Simulation summary

Task: estimate the r²SCAN result for Ca(BH₄)₂ (I4/m, No. 87).
Answer: unit cell volume 206.4 Å³ and number of atoms in the cell 22

Task: estimate the HSE06 result for HfTi3O8 (Immm).
Answer: volume of the conventional unit cell 260.6 Å³ and number of formula units Z 2

Q: What does rev-vdW-DF2 give for W₂MoReS₈ (P6̄m2, No. 187)?
A: The cell volume is 214.2 Å³, the number of atoms in the cell is 12 and the volume per atom is 17.85 Å³.

Task: estimate the SevenNet-l3i5+D3(BJ) (machine-learned potential) result for WSe₂ (R3̄m, No. 166).
Answer: volume of the conventional unit cell (hexagonal axes) 357.4 Å³ and number of atoms in the cell 18

Task: estimate the r²SCAN result for L21 LaCu₂In.
Answer: unit-cell volume 321.8 Å³ and number of atoms in the cell 16

Task: estimate the r²SCAN result for ReAlSi (I4mm, No. 107).
Answer: unit cell volume (Z = 2) 80.82 Å³

Q: What does r²SCAN give for Co₂Ge (Pnma, No. 62)?
A: The cell volume is 136.1 Å³ and the number of atoms in the cell is 12.

Q: What does GGA-PBE give for Li₅PS₄Cl₂ (Amm2, No. 38)?
A: The cell volume (Z = 2) is 457.0 Å³ and the volume per atom is 19.04 Å³.

Task: estimate the r²SCAN result for RbLaIn₂I₆ (R3, No. 146).
Answer: volume of the unit cell (hexagonal axes) 1507 Å³ and number of formula units Z 3

Task: estimate the r2SCAN+rVV10 result for RbCaBrCl₂ (P4/mmm, No. 123).
Answer: unit-cell volume 160.3 Å³ and number of formula units Z 1

Q: What does GGA-PBEsol give for HfZrTi₂Ta₄Ge₄ (Amm2, No. 38)?
A: The conventional cell volume is 417.9 Å³, the number of formula units Z is 2 and the volume per atom is 17.41 Å³.

Task: estimate the OFR2 result for L10 PtCo (remark: not the ground state).
Answer: unit-cell volume (2 atoms) 25.94 Å³

Q: What does r²SCAN give for W₅ReC₆ (P6̄2m, No. 189)?
A: The unit cell volume (12 atoms) is 123.8 Å³.

Q: What does rVV10 give for Mo₃S₅Se (Cm, No. 8)?
A: The volume of the unit cell is 344.4 Å³, the number of formula units Z is 2 and the volume per atom is 19.13 Å³.

Q: What does r²SCAN give for Tl₂Cu₂US₄ (C2/m, No. 12)?
A: The cell volume (18 atoms) is 410.4 Å³ and the volume per atom is 22.80 Å³.

Q: What does SevenNet-l3i5 (machine-learned potential) give for Co2Ag2AlSb (P3m1)?
A: The volume of the conventional unit cell (6 atoms) is 100.7 Å³ and the volume per atom is 16.79 Å³.